Calculated properties

orthorhombic Ce4GaSbS9 [Aea2] / DFT-r2SCAN / net magnetic moment: 4.00 μB per formula unit
tetragonal calcium germanide Ca5Ge3 [I4/mcm] / DFT-r2SCAN / net magnetic moment: 0.00 μB per formula unit
MoFe2ScN [P4/mmm] / r²SCAN+SOC / net magnetic moment: 0.00 μB per formula unit
rhombohedral LiBiO3 (lithium bismuthate) [R-3] / DFT-HSE06 / net magnetic moment: 0.00 μB per formula unit
trigonal iron nickel selenide FeNiSe [P-3m1] / r²SCAN+rVV10 (remark: another spin order may be lower) / net magnetic moment: 3.51 μB per formula unit
orthorhombic cadmium manganese telluride CdMnTe2 [Pmn21] / DFT-PBEsol (remark: not the ground state) / net magnetic moment: 5.00 μB per formula unit
monoclinic rubidium potassium zinc fluoride RbK2ZnF6 [P21/c] / DFT-r2SCAN / net magnetic moment: 1.0 μB per formula unit
tetragonal BeAl2GeAs4 [I-42m] / DFT-r2SCAN / net magnetic moment: 0.00 μB per formula unit